Calculated properties

amorphous Si84C16 at 2.512 g/cm³ by r2SCAN+rVV10 (remark: a learned potential made the glass) → pressure in the simulation cell -0.3 GPa
SiN:H glass (69 at.% Si, 11 at.% N and 20 at.% H, density 2.355 g/cm³) by r2SCAN+rVV10 (remark: a learned potential made the glass) → pressure in the simulation cell 3.7 GPa